DFT results

[r2SCAN] CsK3Zn2Se4 in Cm: unit-cell volume (20 atoms) = 626.3 Å³
[PBE] Co1 O2 Sn1 in Pmmm: unit-cell volume = 51.01 Å³, number of atoms in the cell = 4